Calculated properties

Within PBEsol, cubic TaYNiSrO6 (space group F-43m) is found to have a volume of the unit cell of 478.9 Å³, a number of atoms in the cell of 40 and a volume per atom of 11.97 Å³. Within PBEsol, orthorhombic Pd2FeSeS (space group Ima2) is found to have a volume of the unit cell (20 atoms) of 291.0 Å³ and a volume per atom of 14.55 Å³. Within PBE, TlI-type silver chloride is found to have a volume of the unit cell of 170.8 Å³ and a number of atoms in the cell of 8. LaGaTe2 (space group P21/m) was studied in r2SCAN+rVV10, where its volume of the unit cell (8 atoms) equals 234.9 Å³. Within HSE06, monoclinic Mg2TiO4 (magnesium orthotitanate) (space group C2/m) is found to have a volume of the unit cell (14 atoms) of 161.4 Å³. orthorhombic Cd2GeO4 (cadmium orthogermanate) (space group Pbam) was studied in PBEsol, where its volume of the unit cell (Z = 2) equals 162.0 Å³. Within PBEsol, tetragonal In5CuS4Se4 (space group P-42m) is found to have a volume of the unit cell of 359.8 Å³ and a number of formula units Z of 1. Within HSE06, monoclinic Mg2SiGeO6 (space group C2/m) is found to have a volume of the unit cell of 171.5 Å³ and a number of formula units Z of 2.